DFT results

compound, space group, case, functional, remark, result
KNa2SbCl6, No. 146, "Cd atom occupying a Na lattice site (site 1 of 2), 1/8 substitution", HISS, -, theoretical widest band gap in the vicinity of the Fermi level 3.924 eV; theoretical energy gap between occupied and unoccupied states 0.000 eV; total magnetic moment per cell 1 μB; largest atomic spin magnetic moment 0.124 μB
LiLa2FeO6, No. 148, "neutral Fe on the Li site, supercell of 40 atoms", r2SCAN, not the ground state, total magnetic moment per cell 17 μB; largest atomic spin magnetic moment 3.033 μB
K2NaDyF6, No. 87, -, r2SCAN, 4f levels left out, convex hull distance ΔE_hull 36 meV/atom; calculated density 3.85 g/cm^3
HP3-SiS2, -, -, r2SCAN, -, dω_max/dP 7.5 cm-1/GPa; Grüneisen parameter of the highest-frequency mode 0.39; minimum phonon Gruneisen parameter with a low-frequency cutoff of 50 cm-1 -0.08; volumetric elastic modulus 29 GPa